Calculated properties

DFT-PBEsol run on cubic FeCo3 (Pm-3m) finished: unit-cell volume (Z = 1) = 42.41 Å³
HSEsol run on monoclinic In17NbSb6S36 (Pm) finished: conventional cell volume = 1375 Å³, number of atoms in the cell = 60
DFT (r2SCAN) run on rhombohedral EuTiAs2 (R-3m) finished: unit-cell volume (hexagonal axes, Z = 3) = 262.0 Å³
r²SCAN+rVV10 run on triclinic BiZrCl2 (P-1) finished: unit-cell volume (Z = 2) = 214.0 Å³